Simulation summary

| Crystal | Symmetry | Method | Remark | Result |
|---|---|---|---|---|
| Cs-Mg-Bi compound CsMgBi | P4/nmm, tetragonal | HSEsol | - | total spin moment 0.00 μB/formula unit |
| sodium cerium plutonium sulfide NaCePu2S4 | P2/m, monoclinic | r2SCAN | - | magnetic moment per formula unit 1.17 μB |
| GeSiO4 | P3_121, trigonal | r2SCANh | - | magnetic moment 0.00 μB/formula unit |
| iron oxychloride (FeOCl) | Pmmn, orthorhombic | revPBE+D3 | D3 may have made this false; in its own antiferromagnetic order | total magnetic moment per formula unit 0.00 μB |
| neptunium germanide NpGe2 | C2/c, monoclinic | r2SCAN | - | magnetic moment 0.00 μB/formula unit |
| MnPS4 | P2_1/m, monoclinic | r2SCAN+rVV10 | - | total spin moment per formula unit 4.00 μB |
| C28H20CuN6O8S2 | P-1, triclinic | r2SCAN+rVV10 | - | total magnetic moment 1.00 μB/formula unit |
| rubidium silver hydride RbAgH2 | I-42d, tetragonal | r2SCAN | - | magnetic moment per formula unit 0.00 μB |